Compound & Symmetry & Theory & Magnetic moment [μB per formula unit] \\
\hline
La2FeVO6 & C2/m & r²SCAN+U & 3.0 \\